Computed values

Compound & Symmetry & Method & Result \\
\hline
MgAu2Ga & Fm-3m & hybrid DFT (HSE06) & unit cell volume 274.2 Å³; number of atoms in the cell 16; volume per atom 17.14 Å³ \\
beta-MoSi₂ & P6₂22, no. 180 & DFT (PBE) & unit cell volume 121.9 Å³; number of atoms in the cell 9 \\